Simulation summary

Task: estimate the HSE06 hybrid DFT result for K4SiCN4 (C2/m, no. 12).
Answer: unit cell volume (Z = 2) 408.7 Å³

Q: What does PET-OMat-S (machine-learned potential) give for CoSn2 (I4/mcm, no. 140)?
A: The unit cell volume (Z = 4) is 223.1 Å³ and the volume per atom is 18.59 Å³.